Simulation summary

r2SCAN with HSE06 band edges run on monoclinic MoTmO4F (space group C2/m), Mg_Tm center (remark: further charges may be stable) finished: unpaired electrons outside 4f shells (charge 0) = 1, unpaired electrons outside 4f shells (charge -1) = 0.00
r2SCAN with HSE06 band edges run on Ba2Si3O8 (space group P21/c), Gd on Ba's site, site 4e at 0.08 0.23 0.11 finished: unpaired electrons outside 4f shells (charge +1) = 0.00, unpaired electrons outside 4f shells (charge 0) = 1, unpaired electrons outside 4f shells (charge -1) = 0.00
r2SCAN+rVV10 with HSE06 band edges run on potassium copper niobium selenide KCu2NbSe4 (space group #40), Ho at the Cu position, site 4b at 0.25 0.39 0.25 (remark: further charges may be stable) finished: unpaired electrons outside 4f shells (charge +2) = 0.00, unpaired electrons outside 4f shells (charge +1) = 1, unpaired electrons outside 4f shells (charge -1) = 1
r2SCAN+rVV10 with HSE06 band edges run on orthorhombic Ga5As3Se3 (space group Pmm2), Gd_Ga center, site 2g at 0 0.34 0.01 finished: unpaired electrons outside 4f shells (charge +1) = 1, unpaired electrons outside 4f shells (charge 0) = 0.00
r2SCAN with HSE06 band edges run on rhombohedral SmRbO2 (space group R-3m), vanadium dopant on a Sm site (remark: further charges may be stable) finished: unpaired electrons outside 4f shells (charge +2) = 0.00, unpaired electrons outside 4f shells (charge +1) = 1, unpaired electrons outside 4f shells (charge 0) = 2, unpaired electrons outside 4f shells (charge -1) = 3
r2SCAN with HSE06 band edges run on orthorhombic MgTe2O5 (space group Pbcn), Nd_Te center (remark: further charges may be stable) finished: unpaired electrons outside 4f shells (charge 0) = 1, unpaired electrons outside 4f shells (charge -1) = 0.00